{"compound": "As₂P₂S₄", "space_group": "C2/c", "method": "DFT-r2SCAN", "volume of the conventional unit cell (32 atoms) [Å³]": 843.8, "volume per atom [Å³]": 26.37}
{"compound": "CdI2-type Se₂Sn", "method": "DFT (LDA)", "volume of the conventional unit cell (3 atoms) [Å³]": 74.02}
{"compound": "K₂Te₂Zn", "space_group": "Ibam", "method": "TM", "volume of the conventional unit cell [Å³]": 685.2, "number of atoms in the cell": 20}
{"compound": "AlAuO₂", "space_group": "R3̄m", "method": "MACE-MPA-0 (machine-learned potential)", "volume of the conventional unit cell (hexagonal axes, Z = 3) [Å³]": 135.9}
{"compound": "Hf₇N₆O₆Yb", "space_group": "Pa3̄", "method": "DFT-r2SCAN", "volume of the conventional unit cell [Å³]": 1026, "number of atoms in the cell": 80}
{"compound": "SSe₂Zn₃", "space_group": "P3m1", "method": "DFT-PBEsol", "volume of the conventional unit cell [Å³]": 256.2, "number of atoms in the cell": 12}
{"compound": "CTa₂Zn", "space_group": "R3̄m", "method": "rev-vdW-DF2", "volume of the conventional unit cell (hexagonal axes, Z = 3) [Å³]": 170.9}
{"compound": "Al₃La₃Si₂", "space_group": "Cmcm", "method": "DFT-r2SCAN", "volume of the conventional unit cell [Å³]": 801.3, "number of atoms in the cell": 32}
{"compound": "MnPS3", "space_group": "C2/m", "method": "RPBE", "remark": "it relaxed far from the starting structure", "volume of the conventional unit cell (Z = 4) [Å³]": 541.6}
{"compound": "Si3C2Ge", "space_group": "P3m1", "method": "PET-MAD-S 1.6 (machine-learned potential)", "volume of the conventional unit cell [Å³]": 78.74, "number of atoms in the cell": 6}
{"compound": "AgCu2Sn", "space_group": "P4/mmm", "method": "DFT-PBE", "volume of the conventional unit cell (Z = 1) [Å³]": 65.04, "volume per atom [Å³]": 16.26}
{"compound": "BeO", "space_group": "F4̄3m", "method": "DFT-PBE", "volume of the conventional unit cell (8 atoms) [Å³]": 55.79, "volume per atom [Å³]": 6.974}
{"compound": "CoIr", "space_group": "P3̄m1", "method": "MACE-MPA-0 (machine-learned potential)", "volume of the conventional unit cell [Å³]": 52.06, "number of atoms in the cell": 4}
{"compound": "I₂Mn₁₀Pd₃₃Rh", "space_group": "Amm2", "method": "DFT-r2SCAN", "volume of the conventional unit cell (Z = 2) [Å³]": 1455}
{"compound": "Cs3MoBr7", "space_group": "Cm", "method": "r2SCAN+U+rVV10", "volume of the conventional unit cell (Z = 2) [Å³]": 853.2, "volume per atom [Å³]": 38.78}
{"compound": "C₂GeZr", "space_group": "P3m1", "method": "PET-OMAD-S (machine-learned potential)", "volume of the conventional unit cell (4 atoms) [Å³]": 56.54}
{"compound": "CaHg₂O₄Sr", "space_group": "R3̄m", "method": "DFT-r2SCAN", "volume of the conventional unit cell (hexagonal axes) [Å³]": 448.6, "number of atoms in the cell": 24}
{"compound": "BaMg₂Te₃", "space_group": "Cmcm", "method": "DFT-r2SCAN", "volume of the conventional unit cell [Å³]": 775.9, "number of formula units Z": 4}
{"compound": "Ga₅Zr₃", "space_group": "Pmmm", "method": "DFT-r2SCAN", "volume of the conventional unit cell (8 atoms) [Å³]": 144.1}
{"compound": "MgSn2O5", "space_group": "Cmcm", "method": "DFT-PBE", "volume of the conventional unit cell (Z = 4) [Å³]": 432.2}
{"compound": "O₂SnZn", "space_group": "P3m1", "method": "SevenNet-l3i5 (machine-learned potential)", "volume of the conventional unit cell (12 atoms) [Å³]": 192.9}
{"compound": "FeO₂Rb", "space_group": "R3̄c", "method": "r2SCAN+U", "volume of the conventional unit cell (hexagonal axes, 48 atoms) [Å³]": 819.4, "volume per atom [Å³]": 17.07}
{"compound": "AgCd₃", "space_group": "Cmmm", "method": "DFT-r2SCAN", "remark": "doubtful: two programs disagree under PBEsol", "volume of the conventional unit cell (Z = 2) [Å³]": 159.8, "volume per atom [Å³]": 19.98}
{"compound": "HfN₂Sr", "space_group": "P4/nmm", "method": "SCAN+rVV10", "volume of the conventional unit cell (Z = 2) [Å³]": 130.9}